Calculated properties

Within r²SCAN, tetragonal Ga3PdNi2 (space group P4/mmm) is found to have a unit cell volume of 76.62 Å³, a number of formula units Z of 1 and a volume per atom of 12.77 Å³.
Within HSE, Zr2OsSi2 (space group C2/m) is found to have a unit cell volume of 337.9 Å³ and a number of formula units Z of 4.